DFT results

We ran strained cells' stresses (r2SCAN+rVV10) on SrSn3Te4 in R-3m (temperature: 600, bands: hse06, carriers: holes, doping: 19) and found that its longitudinal modulus C_L as entered in AMSET is 80 GPa. When Sn2Se3 in #62 (temperature: 600, bands: hse06, carriers: electrons, doping: 19) is calculated with strained cells' stresses (r2SCAN+rVV10), the longitudinal modulus C_L as entered in AMSET is 48 GPa. When wurtsalt ZnZrN2 is calculated with strained cells' stresses (r2SCAN), the longitudinal modulus C_L as entered in AMSET is 312 GPa. We ran strained cells' stresses (r2SCAN+U) on Cu2MoO4 in #13 (temperature: 900, bands: hse06, carriers: electrons, doping: 19) and found that its longitudinal modulus C_L as entered in AMSET is 106 GPa.